Cs2SnF2Br4 (C2/m) was studied in SevenNet-0+D3(BJ) (machine-learned potential) (remark: without LO-TO splitting), where its highest zone-center phonon equals 445 cm⁻¹.
Al$_9$Ni$_2$Ba (P6/mmm) was studied in DFT-r2SCAN (remark: without LO-TO splitting), where its highest zone-center phonon equals 450 cm⁻¹.
Within N12, GaScCu$_2$Se$_4$ (I$\bar{4}$2m) (remark: without LO-TO splitting) is found to have a highest zone-center phonon of 270 cm⁻¹.
AlMn$_4$W (F$\bar{4}$3m) was studied in DFT-r2SCAN (remark: doubtful; without LO-TO splitting), where its highest zone-center phonon equals 421 cm⁻¹.